Compound & Symmetry & Case & Functional & Remark & Result \\
\hline
Li$_2$MgC$_2$O$_6$ & R-3m & - & MACE-MPA-0 (machine-learned potential) & - & lowest Γ-point phonon frequency excluding acoustic modes (imaginary reported as negative) -184.8 cm-1 \\
RbLuCuSe3 & Cmcm & - & r2SCAN+rVV10 & - & E$_{form}$ -1.3 eV/atom \\
InGaSnF6 & P3m1 & - & r2SCAN+rVV10 & has imaginary modes; without LO-TO splitting & maximum zone-center phonon frequency (no LO-TO splitting) 535 cm-1 \\
Ni$_5$In$_3$ intermetallic & Cmmm & -0.8% biaxial strain in the (010) plane & DFT-HSE06 & - & E$_{strain}$ 1.177 meV atom⁻¹; avg. in-plane stress (+ = tension) -1.323 GPa \\
Na3AsS3 & P213 & - & DFT-r2SCAN & signs depend on the cell's orientation & Pockels tensor component r$_{41}$ 0.29 pm/V \\
Sr4RhH7 & C2/m & - & DFT-r2SCAN & - & E$_{form}$ -0.6 eV/atom \\
palladium selenide (Pd$_3$Se$_4$) & Fd-3m & on the lattice of Mn3Se4 & DFT-r2SCAN & - & mean nearest-neighbor separation 2.539 Å; d$_{avg}$ (Pd site to first-shell neighbours) 2.559 Å \\
KSeO$_2$Cl & P2$_1$/m & - & DFT-PBEsol & - & computed E$_g$ 1.9 eV \\